Computed values

At the r2SCAN+U level, cobalt dioxide (Pnnm) shows an electric field gradient Vzz at Co of -2.02 ×10²¹ V/m², an asymmetry parameter of the electric field gradient at Co of 0.89, an abs(CQ) for Co of 20.5 MHz, a highest pure quadrupole resonance frequency of cobalt of 4.03 MHz, an electric field gradient Vzz at O of 2.76 ×10²¹ V/m² and an asymmetry parameter of the electric field gradient at O of 0.13. According to r²SCAN, C3Nb2Sn3Ta4 (C2/c) has an electric field gradient Vzz at Nb of 1.78 ×10²¹ V/m², an asymmetry parameter of the electric field gradient at Nb of 0.56, an abs(CQ) for Nb of 13.8 MHz and a highest pure quadrupole resonance frequency of niobium of 2.24 MHz.